At the DFT-r2SCAN level, Ca2MgZn [Cmcm] shows an average volume per atom of 27.9 Å³ per atom.